Simulation summary

When a nitrogen dopant on an oxygen site in Ge₃O₄ in P4₂/mbc, tetragonal (Wyck. 8h, x/a = 0.1, y/b = 0.62, z/c = 0) is calculated with r²SCAN with HSE06 band edges (remark: further charges may be stable), the acceptor level (0/1-) above E_v is 0.88 eV and the acceptor level (0/1-) below E_c is 2.30 eV.
When a missing bismuth atom in bismuth oxyiodate in Pca2₁, orthorhombic is calculated with r²SCAN+rVV10 with HSE06 band edges, the double donor level (2+/1+) above E_v is 0.57 eV, the double donor level (2+/1+) below E_c is 2.98 eV, the transition level (1+/3-) above E_v is 1.21 eV and the transition level (1+/3-) below E_c is 2.33 eV.